DFT results

With r2SCAN, we obtain for Ba2NdSbO6 (space group R-3) a mean on site force constant (Ba) of 85 N/m, a mean on site force constant (Nd) of 256 N/m, a mean on site force constant (Sb) of 572 N/m and a mean on site force constant (O) of 169 N/m.
Calculations on alpha-Ni2P2O7 with r2SCAN+U yield a mean on site force constant (Ni) of 189 N/m, a mean on site force constant (P) of 1012 N/m and a mean on site force constant (O) of 375 N/m.
With r2SCAN, we obtain for SrPdO3 (space group Cmcm) a mean on site force constant (Sr) of 148 N/m, a mean on site force constant (Pd) of 497 N/m and a mean on site force constant (O) of 190 N/m.
Calculations on Mn2Co21B6 (space group Fm-3m) with r2SCAN yield a mean on site force constant (Mn) of 140 N/m, a mean on site force constant (Co) of 177 N/m and a mean on site force constant (B) of 158 N/m.
With r2SCAN, we obtain for Cs2LuF5 (space group C2/m) a mean on site force constant (Cs) of 36 N/m, a mean on site force constant (Lu) of 309 N/m and a mean on site force constant (F) of 80 N/m.
With r2SCAN, we obtain for CuMgO2 (space group Cmme) a mean on site force constant (Cu) of 211 N/m, a mean on site force constant (Mg) of 158 N/m and a mean on site force constant (O) of 171 N/m.
With r2SCAN, we obtain for Ca3MgO4 (space group Cmmm) a mean on site force constant (Ca) of 174 N/m, a mean on site force constant (Mg) of 97 N/m and a mean on site force constant (O) of 134 N/m.
Calculations on SrSeO3 (space group P21/c) with r2SCAN+rVV10 yield a mean on site force constant (Sr) of 100 N/m, a mean on site force constant (Se) of 568 N/m and a mean on site force constant (O) of 211 N/m.
Calculations on Zn3CoFe8O16 (space group P-4m2) with r2SCAN+U yield a mean on site force constant (Zn) of 157 N/m, a mean on site force constant (Co) of 187 N/m, a mean on site force constant (Fe) of 248 N/m and a mean on site force constant (O) of 199 N/m.
With r2SCAN, we obtain for BaNbF7 (space group P21/m) a mean on site force constant (Ba) of 95 N/m, a mean on site force constant (Nb) of 691 N/m and a mean on site force constant (F) of 137 N/m.
Calculations on Lu2ZnO4 (space group C2/m) with r2SCAN yield a mean on site force constant (Lu) of 262 N/m, a mean on site force constant (Zn) of 204 N/m and a mean on site force constant (O) of 191 N/m.
Calculations on Ti3Zn3N (space group Fd-3m) with r2SCAN yield a mean on site force constant (Ti) of 166 N/m, a mean on site force constant (Zn) of 131 N/m and a mean on site force constant (N) of 204 N/m.
With r2SCAN, we obtain for Sr2TcO4 (space group I4/mmm) a mean on site force constant (Sr) of 107 N/m, a mean on site force constant (Tc) of 508 N/m and a mean on site force constant (O) of 180 N/m.
With r2SCAN+rVV10, we obtain for Sr4SiP4 (space group P42/nmc) a mean on site force constant (Sr) of 75 N/m, a mean on site force constant (Si) of 207 N/m and a mean on site force constant (P) of 106 N/m.
Calculations on Rb2MnF6 (space group Fm-3m) with r2SCAN+U yield a mean on site force constant (Rb) of 35 N/m, a mean on site force constant (Mn) of 679 N/m and a mean on site force constant (F) of 139 N/m.
With r2SCAN, we obtain for petzite (Ag3AuTe2) a mean on site force constant (Ag) of 32 N/m, a mean on site force constant (Au) of 84 N/m and a mean on site force constant (Te) of 87 N/m.
Calculations on SrCl2·6H2O (space group P321) with r2SCAN+rVV10 yield a mean on site force constant (Sr) of 130 N/m, a mean on site force constant (O) of 561 N/m, a mean on site force constant (H) of 269 N/m and a mean on site force constant (Cl) of 45 N/m.
With r2SCAN+rVV10, we obtain for hexagonal BN a mean on site force constant (B) of 634 N/m and a mean on site force constant (N) of 657 N/m.
With r2SCAN, we obtain for CaP6N12H4 (space group Cmce) a mean on site force constant (Ca) of 98 N/m, a mean on site force constant (P) of 812 N/m, a mean on site force constant (N) of 515 N/m and a mean on site force constant (H) of 251 N/m.
Calculations on C6H2NF5 (space group Cc) with r2SCAN+rVV10 yield a mean on site force constant (C) of 800 N/m, a mean on site force constant (H) of 283 N/m, a mean on site force constant (N) of 819 N/m and a mean on site force constant (F) of 264 N/m.
With r2SCAN, we obtain for InO(OH) (space group Pmn21) a mean on site force constant (In) of 263 N/m, a mean on site force constant (O) of 255 N/m and a mean on site force constant (H) of 187 N/m.
With r2SCAN+U+rVV10, we obtain for NH4Ni(HCO2)Cl2 (space group C2/c) a mean on site force constant (N) of 1019 N/m, a mean on site force constant (H) of 248 N/m, a mean on site force constant (Ni) of 152 N/m, a mean on site force constant (C) of 925 N/m, a mean on site force constant (O) of 435 N/m and a mean on site force constant (Cl) of 74 N/m.
With r2SCAN+rVV10, we obtain for PtSn3S8 (space group R-3m) a mean on site force constant (Pt) of 352 N/m, a mean on site force constant (Sn) of 190 N/m and a mean on site force constant (S) of 141 N/m.
With r2SCAN, we obtain for NbFeRuGa (space group F-43m) a mean on site force constant (Nb) of 231 N/m, a mean on site force constant (Fe) of 159 N/m, a mean on site force constant (Ru) of 244 N/m and a mean on site force constant (Ga) of 153 N/m.